| compound | symmetry | method | result |
|---|---|---|---|
| Sb2Se2S | Pnma, orthorhombic | r2SCAN+rVV10 | unit-cell volume (Z = 4) 543.8 Å³ |
| AuAlBr4 | R-3m, rhombohedral | PBE+D3(BJ) | unit-cell volume (hexagonal axes) 451.1 Å³; number of formula units Z 3 |
| ScTaV4 | F-43m | DFT-PBE | unit-cell volume (Z = 4) 380.9 Å³ |
| KNaTaNbO6 | Pmm2, orthorhombic | DFT-PBE | unit-cell volume 129.3 Å³; number of formula units Z 1 |
| Hf2CrN3 | P-3m1, trigonal | DFT-PBE | unit-cell volume 129.3 Å³; number of atoms in the cell 12 |
| Y5IrZn4 | P4/mmm | DFT-r2SCAN | unit-cell volume (Z = 1) 220.4 Å³ |
| Sc3Ni2CuAl3 | P-6 | DFT-r2SCAN | unit-cell volume 143.8 Å³; number of formula units Z 1 |
| Mg6S4TeSe | P1, triclinic | DFT-HSE06 | unit-cell volume 297.8 Å³; number of formula units Z 1 |
| (AsBr3)2(As4O4S2) | C2 | r2SCAN+D4 | unit-cell volume (Z = 2) 1050 Å³ |
| Ni3SnTeO8 | R-3m, rhombohedral | r2SCAN+U | unit-cell volume (hexagonal axes) 466.8 Å³; number of atoms in the cell 39; volume per atom 11.97 Å³ |
| monoclinic LiVO3 | - | PET-MAD-S 1.6 (machine-learned potential) | unit-cell volume 464.5 Å³; number of atoms in the cell 40 |
| Fe3CrO6 | Cm, monoclinic | r2SCAN+U | unit-cell volume (Z = 2) 218.8 Å³ |
| AgZnF3 | R-3c, rhombohedral | DFT-r2SCAN | unit-cell volume (hexagonal axes) 372.6 Å³; number of atoms in the cell 30 |
| Cd2SeS | R3m, rhombohedral | DFT-r2SCAN | unit-cell volume (hexagonal axes) 324.8 Å³; number of formula units Z 3 |
| BeAlP2 | I-42d | DFT-r2SCAN | unit-cell volume (Z = 4) 283.5 Å³ |
| Cu2ZnSiTe4 | I-4, tetragonal | r2SCANh | unit-cell volume 424.8 Å³; number of formula units Z 2 |
| Ba2Cu3Ge5 | Ibam, orthorhombic | DFT-r2SCAN | unit-cell volume 817.2 Å³; number of atoms in the cell 40; volume per atom 20.43 Å³ |
| CsGaSbH | P3m1, trigonal | DFT-PBEsol | unit-cell volume 109.7 Å³; number of atoms in the cell 4 |
| CaAg4Bi2 | R-3m, rhombohedral | MACE-MPA-0 (machine-learned potential) | unit-cell volume (hexagonal axes) 499.4 Å³; number of formula units Z 3; volume per atom 23.78 Å³ |
| LaSiAsP2 | Pna2_1, orthorhombic | DFT-r2SCAN | unit-cell volume 911.2 Å³; number of formula units Z 8; volume per atom 22.78 Å³ |
| CdZn5Se2Te4 | P3m1, trigonal | Stillinger-Weber (force field) | unit-cell volume 327.3 Å³; number of formula units Z 1 |
| Sc2HfB6 | P6/mmm, hexagonal | MACE-MPA-0 (machine-learned potential) | unit-cell volume (9 atoms) 89.89 Å³; volume per atom 9.987 Å³ |
| BaNb3O6 | P6_322, hexagonal | DFT-r2SCAN | unit-cell volume 303.6 Å³; number of atoms in the cell 20 |
| LaScSi | I4/mmm | DFT-PBEsol | unit-cell volume 292.0 Å³; number of formula units Z 4 |